- Nd5ErS8 (space group I-4): r²SCAN+rVV10 (remark: 4f moments left out) net magnetic moment 0.00 μB/formula unit
- NdMgHg (space group P-62m, no. 189): r2SCAN meta-GGA (remark: 4f moments left out) total magnetic moment 0.00 μB per formula unit